[r2SCAN] Zr6Co5Ni [Immm, orthorhombic]: energy above the hull (EAH) = 32 meV per atom, atomisation energy per atom = 5.51 eV per atom, N(EF) = 0.60 per eV per atom, Sommerfeld parameter γ from the bare DOS at EF = 17.2 mJ/(mol K²), mass per unit volume = 7.55 g/cm3
[r2SCAN] V3CP [Cmcm]: energy above the hull (EAH) = 11 meV per atom, atomisation energy per atom = 5.80 eV per atom, N(EF) = 0.69 per eV per atom, Sommerfeld parameter γ from the bare DOS at EF = 8.10 mJ/(mol K²), mass per unit volume = 5.81 g/cm3
[r2SCAN] Pt2CuZn5 [I4/mmm]: energy above the hull (EAH) = 101 meV per atom, atomisation energy per atom = 3.15 eV per atom, N(EF) = 0.30 per eV per atom, Sommerfeld parameter γ from the bare DOS at EF = 5.76 mJ/(mol K²), mass per unit volume = 11.76 g/cm3, heat of formation with spin-orbit effects included = -0.299 eV per atom
[r2SCAN] Hf2NbVGe2 [Immm, orthorhombic]: energy above the hull (EAH) = 3 meV per atom, atomisation energy per atom = 5.96 eV per atom, N(EF) = 0.42 per eV per atom, Sommerfeld parameter γ from the bare DOS at EF = 6.00 mJ/(mol K²), mass per unit volume = 10.34 g/cm3, heat of formation with spin-orbit effects included = -0.693 eV per atom
[r2SCAN] Y3Cu2 [P4/mbm, tetragonal]: energy above the hull (EAH) = 43 meV per atom, atomisation energy per atom = 4.18 eV per atom, N(EF) = 0.96 per eV per atom, Sommerfeld parameter γ from the bare DOS at EF = 11.25 mJ/(mol K²), mass per unit volume = 5.55 g/cm3
[r2SCAN] YPd5Ga [P4/mmm, tetragonal]: energy above the hull (EAH) = 50 meV per atom, atomisation energy per atom = 4.65 eV per atom, N(EF) = 0.29 per eV per atom, Sommerfeld parameter γ from the bare DOS at EF = 4.83 mJ/(mol K²), mass per unit volume = 9.73 g/cm3
[r2SCAN] orthorhombic MnFeP [Pnma]: lattice vibrational entropy at 50 K = 2.4 J/(mol K), lattice vibrational entropy at 100 K = 14.1 J/(mol K), lattice vibrational entropy at 200 K = 43.8 J/(mol K), lattice vibrational entropy at 298 K = 67.8 J/(mol K), lattice vibrational entropy at 600 K = 116.1 J/(mol K), lattice vibrational entropy at 1000 K = 153.3 J/(mol K)
[r2SCAN] Sr2NiPt4Si3 [P-4m2]: energy above the hull (EAH) = 103 meV per atom, atomisation energy per atom = 5.35 eV per atom, N(EF) = 0.51 per eV per atom, Sommerfeld parameter γ from the bare DOS at EF = 12.0 mJ/(mol K²), mass per unit volume = 10.03 g/cm3, heat of formation with spin-orbit effects included = -0.837 eV per atom
[r²SCAN+DMFT at 600 K with a fixed double counting] Ti3VMo [P21/m, monoclinic]: magnetic-ion PDOS normalized to the total DOS at the poorer DMFT gap edge (0 when the gap is absent or determined by a wide band) = 0.00 %, electronic heat capacity coefficient by DMFT = 19.65 mJ/(mol K²)
[PBEsol+DMFT] Ba2CuO3 [Immm, orthorhombic]: electronic specific heat coefficient Cel/T = 1.974 mJ/(mol K²)
[r2SCAN] Cr3Co5 [Cmmm, orthorhombic]: energy above the hull (EAH) = 173 meV per atom, atomisation energy per atom = 4.09 eV per atom, N(EF) = 0.59 per eV per atom, Sommerfeld parameter γ from the bare DOS at EF = 11.04 mJ/(mol K²), mass per unit volume = 8.05 g/cm3
[PBEsol+DMFT at 600 K with a fixed double counting] BaNi2Ga5 [Immm]: magnetic-ion PDOS normalized to the total DOS at the poorer DMFT gap edge (0 when the gap is absent or determined by a wide band) = 0.00 %, electronic heat capacity coefficient by DMFT = 6.32 mJ/(mol K²)
[r2SCAN] LaLuO3 [Pnma]: lattice vibrational entropy at 50 K = 12.0 J/(mol K), lattice vibrational entropy at 100 K = 38.5 J/(mol K), lattice vibrational entropy at 200 K = 88.5 J/(mol K), lattice vibrational entropy at 298 K = 127.5 J/(mol K), lattice vibrational entropy at 600 K = 206.5 J/(mol K), lattice vibrational entropy at 1000 K = 268.5 J/(mol K)
[PBEsol+DMFT] Zr2NiAl8 [P4/mmm, tetragonal]: electronic specific heat coefficient Cel/T = 12.14 mJ/(mol K²)
[r2SCAN] Zr6ZnS2 [Pnnm, orthorhombic]: energy above the hull (EAH) = 0.0 meV per atom, atomisation energy per atom = 5.54 eV per atom, N(EF) = 0.69 per eV per atom, Sommerfeld parameter γ from the bare DOS at EF = 14.67 mJ/(mol K²), mass per unit volume = 6.41 g/cm3
[PBEsol+DMFT] BaLaCuO4 [Fmm2, orthorhombic]: electronic specific heat coefficient Cel/T = 6.489 mJ/(mol K²)